First-principles data

Q: What does PBE+U give for ReVPb2O6 [C2/m, No. 12]?
A: The cell volume V (20 atoms) is 262.4 Å³ and the volume per atom is 13.12 Å³.

Q: What does DFT (PBEsol) give for MnP-type FeP?
A: The cell volume V (8 atoms) is 87.74 Å³.

Q: What does r2SCAN meta-GGA give for Au4Pd4Mn [I4/mmm, No. 139]?
A: The unit-cell volume is 288.4 Å³ and the number of atoms in the cell is 18.

Q: What does r2SCAN meta-GGA give for FeScGe2 [Pbam, No. 55]?
A: The unit cell volume (Z = 12) is 753.6 Å³.

Q: What does r2SCAN meta-GGA give for CaLa2SnO [P4/mmm]?
A: The cell volume is 124.8 Å³ and the number of atoms in the cell is 5.

Q: What does r2SCAN meta-GGA give for SrN3F [P2_1/m, No. 11]?
A: The conventional cell volume is 144.2 Å³ and the number of formula units Z is 2.

Q: What does PET-OMat-S (machine-learned potential) give for AgK2SbCl6 [Fm-3m, No. 225]?
A: The cell volume V (40 atoms) is 1225 Å³ and the volume per atom is 30.61 Å³.

Task: estimate the r2SCAN+D3(BJ) result for Sn2TiS4TeSe [Cm].
Answer: volume of the unit cell 441.2 Å³ and number of atoms in the cell 18

Task: estimate the MACE-MPA-0 (machine-learned potential) result for BaSr2Ca3Hg4 [Pm].
Answer: unit cell volume (10 atoms) 348.1 Å³

Q: What does HSE06 hybrid DFT give for Ca8Mn8GeSi7O32 [Cm]?
A: The unit cell volume is 1445 Å³, the number of formula units Z is 2 and the volume per atom is 12.90 Å³.

Task: estimate the r2SCAN meta-GGA result for Mg4ZnSeTe4 [I-4m2].
Answer: conventional cell volume (20 atoms) 621.2 Å³ and volume per atom 31.06 Å³

Task: estimate the PBE0 result for ZnMg2TeO6 [P1, No. 1].
Answer: unit cell volume (Z = 2) 221.6 Å³